With PBEsol, we obtain for monoclinic Mg$_{2}$SSe [#8] a unit cell volume of 388.1 Å³ and a number of formula units Z of 4.
Calculations on SrCrO2 [Amm2] with r2SCAN yield a unit cell volume of 340.8 Å³ and a number of formula units Z of 6.
Calculations on orthorhombic ErNiSn [#62] with r2SCAN yield a unit cell volume of 236.0 Å³ and a number of formula units Z of 4.
Calculations on rhombohedral CGeSi$_{2}$ [#160] with LDA yield a unit cell volume (hexagonal axes, 12 atoms) of 173.2 Å³.
With r2SCAN, we obtain for monoclinic Ba$_{2}$Sr$_{3}$Zn$_{4}$ [#14] a unit cell volume (Z = 2) of 655.6 Å³ and a volume per atom of 36.42 Å³.
With r2SCAN, we obtain for rhombohedral Al$_{10}$CuTa [#148] a unit cell volume (hexagonal axes) of 560.8 Å³ and a number of formula units Z of 3.
With r²SCAN+D4, we obtain for tetragonal ordered Ge$_{0.5}$Si$_{0.5}$F$_{4}$ [#88] a unit cell volume of 549.6 Å³, a number of atoms in the cell of 40 and a volume per atom of 13.74 Å³.
With r2SCAN, we obtain for orthorhombic CrNi$_{2}$S$_{4}$ [#74] a unit cell volume of 445.8 Å³, a number of atoms in the cell of 28 and a volume per atom of 15.92 Å³.
With r2SCAN, we obtain for hexagonal As$_{3}$CaRh$_{6}$Si [#187] a unit cell volume (Z = 1) of 166.9 Å³.
With r2SCAN, we obtain for tetragonal BaLi$_{2}$S$_{4}$Si [#121] a unit cell volume (Z = 2) of 352.2 Å³.
Calculations on SnPt3Se8 [C2/m] with r²SCAN+D3(BJ) yield a unit cell volume (Z = 2) of 544.6 Å³ and a volume per atom of 22.69 Å³.
With r2SCAN, we obtain for triclinic Cu$_{7}$O$_{16}$Y$_{4}$ [#2] a unit cell volume of 599.4 Å³ and a number of atoms in the cell of 54.
Calculations on HoFe2Si2 [I4/mmm, No. 139] with r2SCAN yield a unit cell volume (10 atoms) of 153.9 Å³.
Calculations on tetragonal CaGa$_{2}$NiRu [#119] with PBEsol yield a unit cell volume (10 atoms) of 173.0 Å³.
Calculations on MgAl2PbO6 [R3] with HSE06 yield a unit cell volume (hexagonal axes) of 298.5 Å³ and a number of formula units Z of 3.
Calculations on orthorhombic Ce$_{11}$In$_{9}$Ni$_{4}$ [#65] with r2SCAN yield a unit cell volume (48 atoms) of 1237 Å³.